First-principles data

Crystal & Space group & Case & Functional & Magnetic moment per atom [μB per atom] \\
\hline
ScMnZn17 & R3m & - & DFT-r2SCAN & 0.21 \\
Tl3Mn2ScTe6 & C2/m & - & r2SCAN+rVV10 & 0.70 \\
SrCu3O4 & Cmmm & - & DFT-PBEsol & 0.05 \\
Cu2ZnO4 & Fd-3m & - & DFT-r2SCAN & 0.57 \\
D019 Fe3Ga & P63/mmc & -0.8% biaxial strain in the (10-10) plane & MS-B86bl & 1.72 \\
ErPtO2 & R-3m & cell parameters taken from ErNiO2 & DFT-PBEsol & 0.80 \\
Zr2VMo & R-3m & - & PBEsol+SOC & 0.00 \\
NiPtSbO6 & P42nm & - & r2SCAN+U & 0.33 \\